| formula | space group | theory | remark | net magnetic moment [μB/formula unit] |
|---|---|---|---|---|
| infinite-layer LaNiO2 | - | PBE | in its own antiferromagnetic order | 0.00 |
| MgF2 | Im-3m | PBE | - | 0.00 |
| LuAlO3 | Cmcm | r²SCAN | - | 0.00 |
| MgZn2-type ScOs2 | - | BEEF-vdW | - | 0.00 |
| CoCu3 | Pmm2 | RPBE | another spin order may be lower | 1.49 |
| Rb2KCrO3 | P21/c | PBE+U | - | 0.00 |
| Ba4VN4 | P-1 | r²SCAN | - | 0.00 |
| Lu2Mn2Ga2O9 | Pbam | PBE+U | - | 0.00 |